Task: estimate the r²SCAN result for LaScB12 [P4/mmm].
Answer: cell volume (Z = 1) 138.6 Å³ and volume per atom 9.900 Å³

Task: estimate the PBE+D3 result for rhombohedral cesium germanium iodide.
Answer: conventional cell volume (hexagonal axes, 15 atoms) 627.6 Å³ and volume per atom 41.84 Å³